Computed values

Q: What does r2SCAN+U give for orthorhombic MnFe$_{3}$O$_{5}$ (space group Cmcm, #63)?
A: The mean Bader basin volume (Mn) is 9.8 Å³, the mean Bader basin volume (Fe) is 8.0 Å³ and the mean Bader basin volume (O) is 11.6 Å³.

Task: estimate the r2SCAN+D3(BJ) result for monoclinic C$_{7}$H$_{4}$Cl$_{2}$O (space group P2$_{1}$, #4) (pressurized to 2 GPa).
Answer: longest distance from Cl to its first shell of neighbours 1.718 Å and change in volume -10.88 %